DFT results

Mg3Zn2Se5 (I-4m2) was studied in r2SCAN+D3(BJ), where its cell volume V equals 488.2 Å³, its number of formula units Z equals 2 and its volume per atom equals 24.41 Å³.
Within r2SCAN+rVV10, NaPd3TeCl (I4/mmm) is found to have a unit-cell volume of 513.1 Å³ and a number of atoms in the cell of 24.